Calculated properties

compound & symmetry & case & functional & remark & result \\
\hline
Pd2AuCu2(001) & C2/m, monoclinic & film thickness 12.9 Å & r2SCAN+SOC & doubtful: it includes the strain energy of another functional's geometry & E_surf 1.7 J m⁻² \\
ScPtPdIn & F-43m, cubic & - & r²SCAN & - & mass density 10.98 g/cc; mean NN distance 2.830 Å; lattice parameter along the a axis 6.535 Å; mean bond length between the Pt site and its 12 nearest neighbours 2.976 Å \\
Bi3AlSb2O11 & Pc, monoclinic & - & r²SCAN & - & hole effective mass along the b axis 5.2 m_0; hole effective mass at 9 degrees from the direction perpendicular to the bc plane 6.3 m_0; valence-band hole effective mass at an angle of 9° to c 8.2 m_0 \\
C13H13NO2 & P21 & - & r2SCAN+rVV10 & - & occupation n_2p per N atom 4.1; VBM-referenced center of mass of the occupied N 2p partial DOS -5.57 eV \\
Gd2Si0.125Ge0.875O5 & P21/c, monoclinic & random solid solution & r²SCAN & - & E_mix 1.8 meV/atom; symmetric Margules parameter W 0.134 eV per shared site; net magnetic spin moment μ_spin 0.00 Bohr magnetons per atom; mass density 7.06 g/cc; unit-cell volume increase over the Vegard value 0.0 % \\
Ba2Ta2O7 & Cmcm, orthorhombic & carriers: electrons & HSE06 without spin-orbit coupling, at 300 K & - & electron density-of-states effective mass (HSE06 without spin-orbit coupling) 1.58 m_0 \\
BaHgSn & P63/mmc & - & r2SCAN + spin-orbit coupling & The undoped crystal's own electrons and holes change the coefficient by 10 μV/K or more up to 10²⁰ per cm³ at 300 K, up to 10²⁰ at 600 K and up to 10²⁰ at 900 K, and the second set's often at heavier doping and lower temperature too. Those values, of which some even have their sign reversed, hang on the overlap, and on giving electrons and holes the same relaxation time. r2SCAN can close a real gap & intrinsic a-axis conductivity normalised by the relaxation time τ at 300 K 26 ×10¹⁸ per Ω m s; intrinsic a-axis conductivity normalised by the relaxation time τ at 600 K 30 ×10¹⁸ per Ω m s; intrinsic a-axis conductivity normalised by the relaxation time τ at 900 K 34 ×10¹⁸ per Ω m s; intrinsic electrical conductivity in the c direction divided by the relaxation time at 300 K 3.6 ×10¹⁸ per Ω m s; intrinsic electrical conductivity in the c direction divided by the relaxation time at 600 K 4.8 ×10¹⁸ per Ω m s; intrinsic electrical conductivity in the c direction divided by the relaxation time at 900 K 6.2 ×10¹⁸ per Ω m s \\
RbNaPtF6 & P312, trigonal & - & r2SCAN shifted to the HSE06 gap + spin-orbit coupling & - & static index of refraction (electronic only) 1.47; electronic contribution to the dielectric constant 2.15; n(589 nm) 1.48; double refraction at long wavelengths 0.009; 589 nm birefringence 0.010; ν_d 54 \\
CaIn2Sb & P4/mmm, tetragonal & - & PBEsol & - & volume 26 Å^3/atom \\
Fe4ZnGaN2 & P-6m2, hexagonal & - & HSE06 & doubtful: the cell isn't fully relaxed & volume 11 Å^3/atom \\
HoMgSn(101) & I4/mmm, tetragonal & half a plane of Mg termination above Ho & r²SCAN & - & E_surf 1.4 J m⁻² \\
CdI2-type PdTe2 & - & V as a dilute alloying solute & r2SCAN+rVV10 & it replaces Pd; with a chemical potential of -1.05 eV for the replaced atom & enthalpy of solution from the pure element -1.02 eV \\
BiIn3Te2 & P-3m1, trigonal & - & r2SCAN+rVV10 & - & volume 30 Å^3/atom \\
YbHCl & P4/nmm & at 300 K & r²SCAN & - & median phonon MFP for thermal transport 21 nm; median v_g of heat-carrying phonons 1.9 km s⁻¹; median relaxation time τ of the heat carriers 11 ps \\
In2AlNAs2 & P3m1, trigonal & - & LDA (VWN) & - & density of states within about 0.2 eV of the Fermi energy 0.119 states/eV per atom \\
BaBi4O6Br2 & I4/mmm, tetragonal & - & HSE06+D3(BJ) & doubtful & calculated E_g 0.5 eV \\